Simulation summary

compound & space group & method & S_vib(50 K) [J/(mol K)] & S_vib(100 K) [J/(mol K)] & S_vib(200 K) [J/(mol K)] & S_vib(298 K) [J/(mol K)] & S_vib(600 K) [J/(mol K)] & S_vib(1000 K) [J/(mol K)] & measured \\
\hline
CrPTeS₃ & C2/m, No. 12 & r²SCAN+rVV10 & 19.2 & 55.8 & 120.6 & 169.8 & 266.4 & 340.8 & - \\
CoNiMgF₆ & P3̄1c, No. 163 & r²SCAN+U & 8.1 & 38.7 & 118.8 & 187.2 & 328.5 & 440.1 & - \\
high-temperature clinoenstatite (magnesium metasilicate) (MgSiO3) & C2/c, No. 15 & r2SCAN & 2.0 & 11.0 & 39.5 & 67.0 & 134.0 & 192.5 & MgSiO3 (enstatite, Pbca): standard entropy 66.3 J/(mol K) (298.15 K) \\
BaNi3V2O8(OH)2 & R-3m & r²SCAN+U & 36 & 101 & 234 & 344 & 590 & 797 & - \\
Ba7Pt(BO3)6 & R-3 & r2SCAN & 77 & 224 & 483 & 685 & 1123 & 1498 & - \\
hafnium disulfide (HfS2) & R3̄m, No. 166 & r²SCAN+rVV10 & 11.1 & 29.1 & 63.6 & 89.1 & 138.6 & 176.1 & - \\
V₃CrZn₂O₈ & R3̄, No. 148 & r²SCAN+U & 8 & 42 & 137 & 228 & 435 & 605 & - \\
Cu₂CaSi₂ & I4/mmm, No. 139 & r2SCAN & 9.0 & 39.0 & 97.0 & 140.0 & 222.5 & 285.5 & - \\
In₁₁Sr₃ & Immm, No. 71 & r2SCAN & 153 & 337 & 561 & 697 & 939 & 1117 & - \\
alpha-lead(II) oxide (PbO) & - & r²SCAN+rVV10 & 12.0 & 26.4 & 49.0 & 65.6 & 98.2 & 123.0 & standard entropy 66.5 J/(mol K) (litharge, 298 K) \\
AlTaTi & P6₃/mmc, No. 194 & r2SCAN & 5.1 & 21.6 & 55.5 & 80.7 & 130.2 & 167.7 & - \\
CdAg₂SiSe₄ & I4̄2m, No. 121 & r²SCAN+rVV10 & 75.2 & 152.8 & 262.4 & 335.2 & 470.4 & 571.2 & - \\
TbNi4Si & Cmmm & r2SCAN & 13.2 & 52.2 & 125.4 & 178.2 & 277.8 & 353.4 & - \\
Ag₃SeO₃F₃ & R3, No. 146 & r2SCAN & 62 & 134 & 247 & 328 & 488 & 612 & - \\
VLiO₂ & C2/m, No. 12 & r²SCAN+U & 1.2 & 8.8 & 35.6 & 62.4 & 122.0 & 170.8 & - \\
Al2Te5 & I4/m & r²SCAN+rVV10 & 50.4 & 119.7 & 216.3 & 280.7 & 399.0 & 487.2 & - \\